First-principles data

Calculations on rhombohedral Ge2C3 [R3m, #160] with rev-vdW-DF2 yield a computed band gap of 0.0 eV.